crystal & space group & method & remark & result \\
\hline
barium scandium oxide Ba3Sc4O9 & R-3 & DFT (PBEsol) & doubtful & orientationally averaged effective hole mass (harmonic average) 1.464 m₀ \\
lanthanum palladium zinc silicide LaPdZnSi2 & I-4m2 & linear response in r²SCAN & - & electron-phonon interaction constant λ 0.27 \\